First-principles data

r²SCAN predicts that Al1 Cu1 Zr1 (Imma, No. 74) has an intraband plasma frequency of 3.77 eV, an rms band velocity at the Fermi level of 4.15 ×10⁵ m/s, a figure of merit ρ_0λ of 15.4 ×10⁻¹⁶ Ω m², a smallest principal plasma frequency of 3.40 eV, a largest principal plasma frequency of 4.21 eV and a product of bulk resistivity and mean free path (ρ_0λ) along the optimal axis of 12.8 ×10⁻¹⁶ Ω m².
r²SCAN predicts that LaScZrIr2 (I-4m2) has a reflectance at 450 nm of 47 %, a reflectance at 550 nm of 49 %, a reflectance at 633 nm of 48 % and a reflectance at 650 nm of 49 %.